r2SCAN gives tetragonal AsNb5Si2 (#140) a conventional cell volume (Z = 4) of 519.0 Å³.
PET-MAD-S 1.6 (machine-learned potential) predicts that orthorhombic AlInPSb (#25) has a conventional cell volume of 216.8 Å³ and a number of atoms in the cell of 8.
PBEsol gives D022 titanium trialuminide a conventional cell volume of 124.6 Å³, a number of formula units Z of 2 and a volume per atom of 15.58 Å³.
PBEsol gives B2 RuTa a conventional cell volume (2 atoms) of 30.94 Å³.
r2SCAN+rVV10 gives hexagonal K6CoSe4 (potassium cobalt selenide) (#186) a conventional cell volume (Z = 2) of 690.1 Å³.
PBE predicts that Ni4B3 (C2/c) has a conventional cell volume (Z = 4) of 239.7 Å³ and a volume per atom of 8.560 Å³.
r2SCAN gives trigonal CsO6SbTe (#149) a conventional cell volume (Z = 1) of 164.1 Å³ and a volume per atom of 18.23 Å³.
PBEsol gives monoclinic Hf5Nb3In4 intermetallic (#8) (remark: doubtful: it relaxed to a cell whose proportions differ from the given one's by over 8%) a conventional cell volume of 481.9 Å³ and a number of formula units Z of 2.
r2SCAN+rVV10 predicts that trigonal KAgZrF6 (potassium silver zirconium fluoride) (#149) has a conventional cell volume (Z = 1) of 159.3 Å³.
PBEsol predicts that monoclinic Be3Cd3S5Se (#8) has a conventional cell volume (24 atoms) of 471.7 Å³.
r2SCAN predicts that orthorhombic Co7Ni3 intermetallic (#38) has a conventional cell volume of 212.0 Å³ and a number of formula units Z of 2.
r2SCAN+rVV10 predicts that orthorhombic BCrO4Pb (#62) has a conventional cell volume (28 atoms) of 334.3 Å³.
r2SCAN+rVV10 predicts that monoclinic TiSnSe4 (titanium tin selenide) (#12) has a conventional cell volume of 292.3 Å³ and a number of atoms in the cell of 12.
PBEsol gives hexagonal Ca5Mg intermetallic (#187) a conventional cell volume of 227.1 Å³, a number of atoms in the cell of 6 and a volume per atom of 37.85 Å³.
r2SCAN gives Sc3AgO (Pm-3m) a conventional cell volume of 84.50 Å³, a number of atoms in the cell of 5 and a volume per atom of 16.90 Å³.
PBE gives B2 YZn a conventional cell volume of 45.75 Å³, a number of formula units Z of 1 and a volume per atom of 22.88 Å³.